Calculated properties

At the r2SCAN level, Sc2MnNiO6 (P21/c) shows a unit-cell volume (20 atoms) of 196.5 Å³.

At the r2SCAN level, Ca4PtO6 (R-3c) shows a unit cell volume (hexagonal axes, 66 atoms) of 842.8 Å³ and a volume per atom of 12.77 Å³.

According to rev-vdW-DF2, alpha-Ge has a volume of the unit cell of 187.6 Å³ and a number of atoms in the cell of 8.

According to r2SCAN, Mn₅Fe (Amm2) has a cell volume of 123.7 Å³ and a number of atoms in the cell of 12.

According to MACE-MPA-0 (machine-learned potential), Cs₂AgBiCl₆ (P4/mmm) has a volume of the conventional unit cell (Z = 1) of 348.0 Å³.

At the MACE-MPA-0+D3(BJ) (machine-learned potential) level, U₂SO₃Cl₄ (R3m) shows a unit-cell volume (hexagonal axes, 30 atoms) of 728.6 Å³.

At the SevenNet-0 (machine-learned potential) level, GaAlP₂ (Cm) shows a cell volume of 333.8 Å³ and a number of formula units Z of 4.

At the MACE-MPA-0 (machine-learned potential) level, CoPdNi (P3̄m1) shows a cell volume (6 atoms) of 76.14 Å³ and a volume per atom of 12.69 Å³.

At the r2SCAN+U level, NaLi₂MnO₄ (Pmn2₁) shows a volume of the conventional unit cell (Z = 2) of 181.0 Å³.

At the HSE06 level, YInF₆ (Fm3̄m) shows a volume of the unit cell (32 atoms) of 612.9 Å³.

At the PBEsol level, Zr₃TiC₂Ga₂ (P3m1) shows a cell volume V (8 atoms) of 126.6 Å³ and a volume per atom of 15.82 Å³.

According to r2SCAN+rVV10, stannite-type Cu₂HgSnSe₄ has a volume of the conventional unit cell of 388.6 Å³, a number of atoms in the cell of 16 and a volume per atom of 24.29 Å³.

According to r2SCAN, Au₇Sn (Fm3̄m) has a volume of the conventional unit cell (Z = 4) of 581.9 Å³.

According to PET-OMAD-S (machine-learned potential), Ga₈PAs₇ (Pm) has a conventional cell volume of 357.9 Å³ and a number of atoms in the cell of 16.

At the r2SCAN level, rutile SnO₂ shows a volume of the unit cell (Z = 2) of 72.52 Å³ and a volume per atom of 12.09 Å³.

At the r2SCAN+rVV10 level, MgAlSb (P3m1) shows a unit-cell volume (Z = 26) of 1913 Å³.

According to r2SCAN, HgMn₃Se₃Te (P3m1) (remark: not the ground state) has a unit cell volume (8 atoms) of 224.7 Å³.

At the r2SCAN+U level, Rb₂KUBr₈ (P2/m) shows a volume of the conventional unit cell (12 atoms) of 535.8 Å³.

At the LDA level, CuBr (Fm3̄m) shows a volume of the unit cell of 141.0 Å³ and a number of atoms in the cell of 8.

According to r2SCAN, Y₅Si₂Bi (I4/mcm) has a unit cell volume of 843.8 Å³ and a number of formula units Z of 4.

According to PBE, antiperovskite Mn₃AlN has a cell volume V of 53.49 Å³ and a number of atoms in the cell of 5.

According to r2SCAN+rVV10, CsSn₂I₅ (I4/mcm) has a unit cell volume (Z = 4) of 1297 Å³ and a volume per atom of 40.53 Å³.

At the r2SCAN level, CaTh₂As₃ (Immm) shows a volume of the unit cell of 326.3 Å³ and a number of formula units Z of 2.

At the r2SCAN+U level, NaMnCl₃ (R3c) shows a cell volume V (hexagonal axes, Z = 6) of 690.0 Å³.

At the PBEsol level, In4BSc3N8 (P3m1) shows a unit cell volume of 222.8 Å³ and a number of atoms in the cell of 16.

At the r2SCAN+rVV10 level, Cu₄MnSe₄ (I4̄2m) shows a unit-cell volume (18 atoms) of 343.3 Å³.

At the r2SCAN level, NbVNi3 (Cmcm) shows a cell volume of 249.6 Å³ and a number of atoms in the cell of 20.

At the r2SCAN level, MnRh (Pm-3m) shows a cell volume of 27.64 Å³, a number of atoms in the cell of 2 and a volume per atom of 13.82 Å³.

At the PBEsol level, Ge₃SSeTe (Cm) shows a volume of the unit cell of 270.4 Å³, a number of formula units Z of 2 and a volume per atom of 22.53 Å³.

According to r2SCAN, NbP (I4₁md) has a volume of the conventional unit cell (Z = 4) of 127.4 Å³.

At the LDA level, Ba₂CdTe₂F₂ (P4̄m2) shows a unit cell volume (Z = 1) of 185.0 Å³ and a volume per atom of 26.42 Å³.

According to r2SCAN+D3(BJ), PdPtS4 (P2/m) has a volume of the conventional unit cell (Z = 1) of 109.0 Å³ and a volume per atom of 18.17 Å³.